Computed values

cesium rubidium beryllium bromide CsRbBeBr4 (P21/m)
functional: r2SCAN+rVV10
energy above the convex hull: 0.0 meV atom⁻¹
cohesive energy per atom: 3.36 eV/atom
calculated density: 3.93 g/cm3

RbSiH2 (C2)
functional: N12-SX
cell volume per atom: 24 Å^3/atom

praseodymium cobalt boride PrCo4B (P6/mmm)
functional: DFT-r2SCAN
formation enthalpy: -0.1 eV/atom

IrAsBr2 (P3m1)
functional: r2SCAN+rVV10
iridium 5d occupation number per atom: 8.0
occupied Ir 5d band centre relative to the VBM: -1.92 eV
arsenic 4s occupation number per atom: 1.6
occupied As 4s band centre relative to the VBM: -10.90 eV
arsenic 4p occupation number per atom: 3.1
occupied As 4p band centre relative to the VBM: -3.76 eV

half-Heusler PtTmSb, 600 K
functional: DFT-r2SCAN
κph: 3.4 W/(m K)
lattice thermal conductivity κl in the absence of isotopic disorder: 3.4 W/(m K)
phonon thermal conductivity for a grain size of 100 nm: 2.6 W/(m K)
phonon thermal diffusivity Dph: 1.9 mm²/s
isochoric heat capacity per unit volume: 1.79 MJ/(m³ K)
anharmonic linewidth/frequency (heat-capacity-weighted, %): 1.7

strontium rhodium antimonide Sr3Rh2Sb2 (Pbcm), (010) face
functional: r2SCAN+rVV10
surface energy σ: 1.0 J/m^2

intermetallic MnSn2 (I4/mcm)
functional: DFT-PBEsol
electronic mean free path λ at T = 300 K weighted by contribution to the current: 4.4 nm
magnitude of the current spin polarization: 0.0 %

Ag2CaSiTe4 (I222)
functional: r2SCAN+rVV10
electric field gradient (EFG) Vzz at silver nuclei: -11.5 ×10²¹ V/m²
EFG asymmetry (Ag): 0.73
electric field gradient (EFG) Vzz at calcium nuclei: -1.93 ×10²¹ V/m²
EFG asymmetry (Ca): 0.00
Ca quadrupolar coupling magnitude: 1.90 MHz
highest nuclear quadrupole resonance frequency of calcium: 0.408 MHz

Mn2SSe2 (R-3m), isolated sheet, 2 monolayers
functional: DFT (LDA)
cleaving energy: 0.4 J/m^2

PtBaP2O7 (Pnma)
functional: r2SCAN shifted to the HSE06 gap
refractive index na at 589 nm: 1.78
refractive index nb at 589 nm: 1.90
refractive index for 589 nm light polarised parallel to the c-axis: 1.79

In2V0.75Ti0.25O5 (Pna21), randomly substituted solid solution
functional: r2SCAN+U
average sphere-integrated spin moment magnitude per V atom: 0.75 Bohr magnetons

anti-CdI2-type Ti2O (P-3m1), +0.5% uniaxial strain along [0001]
functional: DFT-PBEsol
cell volume per atom: 12 Å^3/atom